At the r2SCAN meta-GGA level, Pd3Sr2Ge2 in C2/m shows a modulus of elasticity in shear of 27.0 GPa, a modulus of elasticity in tension of 71.2 GPa, a Poisson's ratio of 0.32, a ρ of 6.93 g cm⁻³, an incompressibility K of 64.5 GPa and a universal anisotropy index (5G_V/GR + KV/KR − 6) of 1.0.
According to HSEsol, SC16 GaAs in Pa-3 has a calculated band gap Eg of 0.00 eV. Experimentally, GaAs (F-43m) has a band gap of 1.42 eV (300 K, bulk).
At the r²SCAN+rVV10 level, CsBiCuTe3 in P21/m shows an EFG Vzz (Cs) of -5.84 ×10²¹ V/m², an EFG asymmetry parameter η at the Cs site of 0.83, a Cs NQCC (absolute value) of 0.484 MHz, a highest Cs NQR frequency of 0.096 MHz, an EFG Vzz (Bi) of 4.24 ×10²¹ V/m² and an EFG asymmetry parameter η at the Bi site of 0.30.
According to r2SCAN meta-GGA, Ni7Y3B2 in P6_3/mmc has a 4d orbital population per Y atom (occupied states) of 2.3, an yttrium 4d band centre (filled states only, Fermi level at zero) of -2.71 eV, a 3d orbital population per Ni atom (occupied states) of 8.8, a nickel 3d band centre (filled states only, Fermi level at zero) of -2.39 eV, a 2p orbital population per B atom (occupied states) of 2.7 and a boron 2p band centre (filled states only, Fermi level at zero) of -4.43 eV.
At the r2SCAN meta-GGA level, CuBaSF in P4/nmm shows an αe of 1.91, a polaronic binding energy of a conduction electron of 65 meV, a conduction-band polaron mass of 0.73 m0 and a mean polar LO phonon energy of 33 meV.
At the r2SCAN meta-GGA level, Sr2CuNiCoFeN4 in P21/m shows a maximum on-site magnetic moment of 1.89 μ_B and a magnetisation μ0M of 0.00 T.
According to r²SCAN+rVV10, TiLa3Sb5 in P6_3/mcm has a one-dimensional rms displacement of La atoms at 0 K of 0.037 Å, a one-dimensional rms displacement of Ti atoms at 0 K of 0.047 Å and a one-dimensional rms displacement of Sb atoms at 0 K of 0.038 Å.
According to r2SCAN meta-GGA, Sr7GeN6 in Pbcn has a mean net atomic charge of Sr from Bader analysis of 1.39 e, a mean net atomic charge of Ge from Bader analysis of 1.76 e and a mean net atomic charge of N from Bader analysis of -1.91 e.
At the DFT (PBEsol) level, SnW3Ta2 in Cmmm shows a formation energy per atom of 0.12 eV per atom.
At the r²SCAN+rVV10 level, C16H13BrN2O5Pd in P-1 shows an EFG Vzz (Br) of 23.2 ×10²¹ V/m², an EFG asymmetry parameter η at the Br site of 0.47, a Br NQCC (absolute value) of 173 MHz and a highest Br NQR frequency of 89.6 MHz.
According to r2SCAN meta-GGA, La6Ge2N in P2_1/c has a 4p orbital population per Ge atom (occupied states) of 3.0, a germanium 4p band centre (filled states only, Fermi level at zero) of -1.69 eV, a 2p orbital population per N atom (occupied states) of 3.9 and a nitrogen 2p band centre (filled states only, Fermi level at zero) of -3.26 eV.
At the a dielectric-dependent hybrid + spin-orbit coupling level, the junction between β-Al0.25Ga1.75O3 and β-In0.25Ga1.75O3, coherently strained to (010)-oriented β-Ga2O3 (remark: this method failed a lab check: barrier for holes) shows an Ev(β-Al0.25Ga1.75O3) - Ev(β-In0.25Ga1.75O3) of 0.0647 eV.